Calculated properties

Q: What does r²SCAN give for Fe3Al2Si [P-3m1]?
A: The unit-cell volume is 67.14 Å³ and the number of atoms in the cell is 6.

Task: estimate the PBE result for monoclinic NaOH [P21/m].
Answer: unit-cell volume (Z = 2) 66.76 Å³ and volume per atom 11.13 Å³

Task: estimate the r²SCAN result for CVMo [P3m1].
Answer: unit-cell volume 105.2 Å³, number of formula units Z 3 and volume per atom 11.69 Å³

Q: What does optB88-vdW give for Lu2O3 [R3m]?
A: The unit-cell volume (hexagonal axes, Z = 3) is 215.1 Å³.

Q: What does PET-MAD-S 1.6 (machine-learned potential) give for HgIn2 [I4/mmm]?
A: The unit-cell volume (Z = 2) is 153.2 Å³.

Q: What does PET-OMat-S (machine-learned potential) give for TaNb5N6 [P-62m]?
A: The unit-cell volume is 130.8 Å³ and the number of formula units Z is 1.

Task: estimate the r²SCAN result for La2Mg2Sn3 [C2/m].
Answer: unit-cell volume 847.0 Å³ and number of atoms in the cell 28

Task: estimate the PBEsol result for LaSc2O4 [Cmcm].
Answer: unit-cell volume (Z = 4) 348.5 Å³